| Formula | Space group | Functional | Density of states at the Fermi level with spin-orbit coupling [per eV per atom] |
|---|---|---|---|
| As4 Hf3 Sc1 | I4/mmm, tetragonal | r²SCAN | 0.37 |